Computed values

| Crystal | Space group | Case | Functional | Remark | Result |
|---|---|---|---|---|---|
| CoNi$_2$Pd intermetallic | P4/mmm | fixed CoPt$_2$Pd cell | DFT (PBEsol) | - | orbital moment of the most magnetic element 0.105 μB |
| Cr$_4$Ru$_8$BeSn$_3$ intermetallic | Pm$\bar{3}$m | - | DFT (r2SCAN) | not the ground state | orbital moment of the most magnetic element -0.002 μB; energy of mixing from CrRu2Sn and CrRu2Be in the Fm-3m structure 55.96 meV/atom; Poisson's ratio (Hill average) 0.282; longitudinal speed of sound in a polycrystal 5.825 km/s; transverse speed of sound in a polycrystal 3.211 km/s; elastic Debye temperature 440.1 K |